Calculations on As2S5 (space group No. 43) with the Bethe-Salpeter equation for an X-ray absorption spectrum (on r2SCAN's bands) yield a BSE absorption cross-section at the first S K-edge peak of 0.54 Mb.